Calculated properties

When Ba2MoO5 in I4mm is calculated with MACE-MPA-0+D3(BJ) (machine-learned potential) (remark: without LO-TO splitting), the highest optical phonon frequency at Γ is 855 1/cm. When Mn2FeCo in Pmm2 (at 4 GPa) is calculated with PBEsol (remark: without LO-TO splitting), the highest optical phonon frequency at Γ is 333 1/cm. When Cu2NiF6 in C2/m is calculated with r2SCAN+U (remark: without LO-TO splitting), the highest optical phonon frequency at Γ is 532 1/cm.